| compound | symmetry | theory | volume [Å³/atom] |
|---|---|---|---|
| HfRuTaO7 | P2/c | r²SCAN+rVV10 | 12 |